First-principles data

| Compound | Symmetry | expt. | Method | Result |
|---|---|---|---|---|
| orthorhombic CdZnNI | Pnma, orthorhombic | - | r²SCAN | density 5.79 g/cm³; energy above competing phases 52 meV/atom; cohesive energy 2.40 eV/atom |
| orthorhombic BaThO<sub>3</sub> (barium thorate) | Pnma, orthorhombic | BaThO3 (cubic perovskite, Pm-3m): density = 7.63 g/cm³ (theoretical density) | r²SCAN | density 7.58 g/cm³; energy above competing phases 10 meV/atom; cohesive energy 6.93 eV/atom |
| orthorhombic LiMgVO<sub>4</sub> | Imma, orthorhombic | - | r²SCAN | density 3.48 g/cm³; energy above competing phases 8 meV/atom; cohesive energy 5.49 eV/atom |
| monoclinic K<sub>2</sub>CoVO<sub>4</sub>(OH) | Cc, monoclinic | - | r²SCAN+U | density 2.90 g/cm³; energy above competing phases 28 meV/atom |